Computed values

formula	symmetry	theory	remark	limiting solar efficiency of a film 500 nm thick [%]
Nb$_3$TeBr$_7$	P3m1	r2SCAN+rVV10 with independent particles and G0W0's gap	on G0W0's gap	30.7